Task: estimate the DFT-r2SCAN result for AgHgAsO4 (Fdd2, no. 43).
Answer: atomic volume 14 Å³ per atom

Q: What does r2SCAN+rVV10 give for Rb2Ce2MgS6 (C2/m, no. 12)?
A: The a-axis hole mass mh,a is 2.5 m0, the b-axis hole mass mh,b is 2.9 m0 and the hole effective mass perpendicular to the ab plane is 9.1 m0.

Task: estimate the DFT-r2SCAN result for CaPdAuGe2 (I-4m2, no. 119).
Answer: R(450 nm) 44 %, R(550 nm) 46 %, R(633 nm) 49 % and R(650 nm) 49 %

Q: What does DFT-HSE06 give for hafnium lead carbide MAX phase (biaxial ε∥ = +1.5%, (0001) plane)?
A: The atomic volume is 18 Å³ per atom.

Task: estimate the DFT-r2SCAN result for AuRhTeO6 (P-31c, no. 163).
Answer: Au spin moment magnitude (with SOC) 0.60 μ_B

Task: estimate the DFT-r2SCAN result for Ta3Nb8 (C2/m, no. 12).
Answer: density of states at the Fermi level 1.35 per eV per atom

Q: What does r2SCAN+SOC give for In substituting for Ga (site 2 of 2) in D022 HfGa3 (I4/mmm) (1 in 27) (remark: doubtful: it includes the strain energy of another functional's geometry)?
A: The substitution energy E_sub is 0.4 eV.

Task: estimate the DFT-r2SCAN result for TiNb2Zn (P4/mmm, no. 123).
Answer: interband ε2 at 3 eV 22 and interband ε2 at 5 eV 7.4